Calculated properties

Formula  Symmetry  Functional  ε_1 at 633 nm  ε_2 at 633 nm
Mg2RuGa3  P63/mmc  r2SCAN  3.1  22
WMo2Te2Se2S2  P3m1  r2SCAN+rVV10  14  9.4
FePd3  I4/mmm  r2SCAN  -9.8  31
CaY3Cu4  R-3m  r2SCAN  -3.1  4.4
Pd3Sb  I4/mmm  r2SCAN  -10  26
Pd4Pt5Cu2  C2/m  r2SCAN  -20  22
Sc12Co6Bi  Im-3  r2SCAN  5.5  25
NaTl-type LiZn  Fd-3m  r2SCAN  -16  3.0
YPd6P4  P-6m2  r2SCAN  -1.5  13
NbWS4  Pm  r2SCAN+rVV10  11  0.58
Ti4NiInN2  P-6m2  r2SCAN  4.7  23
PtCuAu2  P4/mmm  r2SCAN  -8.9  18